DFT results

Crystal; Symmetry; System; Functional; Mean NN distance [Å]; Shortest H nearest-neighbour distance [Å]; Longest H bond length in the first coordination shell [Å]
AgAcPH; P4/nmm; +2.4% shear strain between [100] and [001]; r²SCAN; 2.625; 2.572; 2.611